First-principles data

Task: estimate the MACE-MPA-0 (machine-learned potential) result for TiRh2CuAl8 [Cmmm].
Answer: cell volume V (Z = 2) 421.3 Å³ and volume per atom 17.56 Å³